Computed values

Calculations on orthorhombic In3Ni3LuY2 (space group Amm2) with DFT (r2SCAN) yield a cell volume (18 atoms) of 354.8 Å³.
With hybrid DFT (HSE06), we obtain for tetragonal ZnMgSr2 (space group P4mm) a unit cell volume of 140.0 Å³ and a number of formula units Z of 1.
With r²SCAN+U, we obtain for orthorhombic SnCr2TeO8 (space group Cmmm) a cell volume of 260.6 Å³, a number of formula units Z of 2 and a volume per atom of 10.86 Å³.
Calculations on ilmenite-type MgSnO3 (space group R-3) with DFT (LDA) yield a cell volume (hexagonal axes) of 337.0 Å³ and a number of atoms in the cell of 30.
With r²SCAN+rVV10, we obtain for monoclinic SnPd3O5 (space group P2/m) a volume of the unit cell of 882.7 Å³ and a number of formula units Z of 8.
Calculations on tetragonal Al4GaIr5 (space group P4/mmm) with DFT (r2SCAN) yield a volume of the unit cell of 134.9 Å³ and a number of formula units Z of 1.
Calculations on In2B4As3Bi3 (space group P3m1) with DFT (PBEsol) yield a unit cell volume (12 atoms) of 259.7 Å³.
Calculations on hexagonal CaGe2 (space group P6_3mc) with DFT (PBEsol) yield a unit cell volume (Z = 2) of 138.7 Å³.